HSE06 with spin–orbit coupling gives In0.4375Ga0.5625As/InAs0.4375P0.5625 on InP(001) a band offset CBM(InAs₀.₄₃₇₅P₀.₅₆₂₅) − CBM(In₀.₄₃₇₅Ga₀.₅₆₂₅As) of 0.099 eV, a band offset VBM(In₀.₄₃₇₅Ga₀.₅₆₂₅As) − VBM(InAs₀.₄₃₇₅P₀.₅₆₂₅) of 0.170 eV, a calculated Eg(In₀.₄₃₇₅Ga₀.₅₆₂₅As) of 0.627 eV and a calculated Eg(InAs₀.₄₃₇₅P₀.₅₆₂₅) of 0.896 eV.
HSE06 with spin–orbit coupling predicts that InₓGa₁₋ₓAs (x = 0.625)/In₀.₉₃₇₅Al₀.₀₆₂₅As₀.₇₅P₀.₂₅ on a (001) InP substrate has a band offset CBM(In₀.₉₃₇₅Al₀.₀₆₂₅As₀.₇₅P₀.₂₅) − CBM(In₀.₆₂₅Ga₀.₃₇₅As) of 0.106 eV, a band offset VBM(In₀.₆₂₅Ga₀.₃₇₅As) − VBM(In₀.₉₃₇₅Al₀.₀₆₂₅As₀.₇₅P₀.₂₅) of 0.064 eV, a calculated Eg(In₀.₆₂₅Ga₀.₃₇₅As) of 0.536 eV and a calculated Eg(In₀.₉₃₇₅Al₀.₀₆₂₅As₀.₇₅P₀.₂₅) of 0.706 eV.
HSE06 with spin–orbit coupling predicts that Cd0.875Mg0.125S/Hg0.4375Zn0.125Mg0.4375S0.75Te0.25 on InP(001) has a band offset CBM(Hg₀.₄₃₇₅Zn₀.₁₂₅Mg₀.₄₃₇₅S₀.₇₅Te₀.₂₅) − CBM(Cd₀.₈₇₅Mg₀.₁₂₅S) of -0.159 eV, a band offset VBM(Cd₀.₈₇₅Mg₀.₁₂₅S) − VBM(Hg₀.₄₃₇₅Zn₀.₁₂₅Mg₀.₄₃₇₅S₀.₇₅Te₀.₂₅) of -0.730 eV, a calculated Eg(Cd₀.₈₇₅Mg₀.₁₂₅S) of 2.309 eV and a calculated Eg(Hg₀.₄₃₇₅Zn₀.₁₂₅Mg₀.₄₃₇₅S₀.₇₅Te₀.₂₅) of 1.420 eV.
a dielectric-dependent hybrid with spin–orbit coupling predicts that KTaO3/NaTaO3 on K0.5Ag0.5TaO3(001) (remark: this method failed a lab check: barrier for electrons) has a band offset CBM(NaTaO₃) − CBM(KTaO₃) of 0.368 eV.
HSE06 with spin–orbit coupling predicts that In0.375Ga0.625As0.3125P0.6875/In0.25Ga0.75As on In0.25Al0.75As(001) has a band offset CBM(In₀.₂₅Ga₀.₇₅As) − CBM(In₀.₃₇₅Ga₀.₆₂₅As₀.₃₁₂₅P₀.₆₈₇₅) of -0.296 eV, a band offset VBM(In₀.₃₇₅Ga₀.₆₂₅As₀.₃₁₂₅P₀.₆₈₇₅) − VBM(In₀.₂₅Ga₀.₇₅As) of -0.217 eV, a calculated Eg(In₀.₃₇₅Ga₀.₆₂₅As₀.₃₁₂₅P₀.₆₈₇₅) of 1.37 eV and a calculated Eg(In₀.₂₅Ga₀.₇₅As) of 0.860 eV.
HSE06 with spin–orbit coupling gives InAs/InAs0.0625P0.9375 on InAs(001) a band offset CBM(InAs₀.₀₆₂₅P₀.₉₃₇₅) − CBM(InAs) of 0.441 eV, a band offset VBM(InAs) − VBM(InAs₀.₀₆₂₅P₀.₉₃₇₅) of 0.207 eV, a calculated Eg(InAs) of 0.300 eV and a calculated Eg(InAs₀.₀₆₂₅P₀.₉₃₇₅) of 0.947 eV.
HSE06 with spin–orbit coupling predicts that Zn₀.₈₇₅Mg₀.₁₂₅S₀.₃₇₅Se₀.₆₂₅/Ge on a (110) MgS₀.₈₁₂₅Se₀.₁₈₇₅ substrate (remark: this method failed a lab check: barrier for electrons) has a band offset CBM(Ge) − CBM(Zn₀.₈₇₅Mg₀.₁₂₅S₀.₃₇₅Se₀.₆₂₅) of -0.115 eV.
HSE06 with spin–orbit coupling predicts that In0.1875Ga0.8125As0.0625Sb0.9375/AlSb on GaSb(001) has a band offset CBM(AlSb) − CBM(In₀.₁₈₇₅Ga₀.₈₁₂₅As₀.₀₆₂₅Sb₀.₉₃₇₅) of 0.598 eV, a band offset VBM(In₀.₁₈₇₅Ga₀.₈₁₂₅As₀.₀₆₂₅Sb₀.₉₃₇₅) − VBM(AlSb) of 0.478 eV, a calculated Eg(In₀.₁₈₇₅Ga₀.₈₁₂₅As₀.₀₆₂₅Sb₀.₉₃₇₅) of 0.380 eV and a calculated Eg(AlSb) of 1.46 eV.
HSE06 with spin–orbit coupling predicts that In0.625Al0.375As/InP on InP(001) has a band offset CBM(InP) − CBM(In₀.₆₂₅Al₀.₃₇₅As) of -0.047 eV, a band offset VBM(In₀.₆₂₅Al₀.₃₇₅As) − VBM(InP) of 0.282 eV, a calculated Eg(In₀.₆₂₅Al₀.₃₇₅As) of 1.149 eV and a calculated Eg(InP) of 1.384 eV.
HSE06 with spin–orbit coupling gives Al0.375Ga0.625As/In0.0625Al0.1875Ga0.75As on GaAs(001) a band offset CBM(In₀.₀₆₂₅Al₀.₁₈₇₅Ga₀.₇₅As) − CBM(Al₀.₃₇₅Ga₀.₆₂₅As) of -0.223 eV, a band offset VBM(Al₀.₃₇₅Ga₀.₆₂₅As) − VBM(In₀.₀₆₂₅Al₀.₁₈₇₅Ga₀.₇₅As) of -0.133 eV, a calculated Eg(Al₀.₃₇₅Ga₀.₆₂₅As) of 1.812 eV and a calculated Eg(In₀.₀₆₂₅Al₀.₁₈₇₅Ga₀.₇₅As) of 1.456 eV.
a dielectric-dependent hybrid with spin–orbit coupling gives PbHfₓTi₁₋ₓO₃ (x = 0.75)/SrₓPb₁₋ₓSnO₃ (x = 0.5) on a (001) PbHf₀.₇₅Ti₀.₂₅O₃ substrate (remark: this method failed a lab check: barrier for electrons) a band offset CBM(Sr₀.₅Pb₀.₅SnO₃) − CBM(PbHf₀.₇₅Ti₀.₂₅O₃) of -0.524 eV.
a dielectric-dependent hybrid with spin–orbit coupling gives LaGaO₃/PbTiO₃ on a (001) K₀.₅Ag₀.₅NbO₃ substrate (remark: this method failed a lab check: barrier for electrons) a band offset CBM(PbTiO₃) − CBM(LaGaO₃) of -2.01 eV.
HSE06 with spin–orbit coupling predicts that Hg₀.₂₅Zn₀.₇₅S₀.₆₈₇₅Se₀.₁₈₇₅Te₀.₁₂₅/Ge on a (110) Ge substrate (remark: this method failed a lab check: barrier for electrons) has a band offset CBM(Ge) − CBM(Hg₀.₂₅Zn₀.₇₅S₀.₆₈₇₅Se₀.₁₈₇₅Te₀.₁₂₅) of 0.240 eV.
a dielectric-dependent hybrid with spin–orbit coupling gives SrZrO₃/BaZrO₃ on a (001) LaInO₃ substrate (remark: this method failed a lab check: barrier for electrons) a band offset CBM(BaZrO₃) − CBM(SrZrO₃) of -0.515 eV.
HSE06 with spin–orbit coupling predicts that InₓAl₁₋ₓAs (x = 0.4375)/InₓGa₁₋ₓP (x = 0.3125) on a (001) In₀.₅Al₀.₅P substrate has a band offset CBM(In₀.₃₁₂₅Ga₀.₆₈₇₅P) − CBM(In₀.₄₃₇₅Al₀.₅₆₂₅As) of 0.029 eV, a band offset VBM(In₀.₄₃₇₅Al₀.₅₆₂₅As) − VBM(In₀.₃₁₂₅Ga₀.₆₈₇₅P) of 0.210 eV, a calculated Eg(In₀.₄₃₇₅Al₀.₅₆₂₅As) of 1.662 eV and a calculated Eg(In₀.₃₁₂₅Ga₀.₆₈₇₅P) of 1.901 eV.
HSE06 with spin–orbit coupling gives ZnSe₁₋ₓTeₓ (x = 0.625)/HgₓCd₁₋ₓS (x = 0.5625) on a (001) CdS₀.₄₃₇₅Se₀.₅₆₂₅ substrate a band offset CBM(Hg₀.₅₆₂₅Cd₀.₄₃₇₅S) − CBM(ZnSe₀.₃₇₅Te₀.₆₂₅) of -1.463 eV, a band offset VBM(ZnSe₀.₃₇₅Te₀.₆₂₅) − VBM(Hg₀.₅₆₂₅Cd₀.₄₃₇₅S) of 0.645 eV, a calculated Eg(ZnSe₀.₃₇₅Te₀.₆₂₅) of 1.776 eV and a calculated Eg(Hg₀.₅₆₂₅Cd₀.₄₃₇₅S) of 0.959 eV.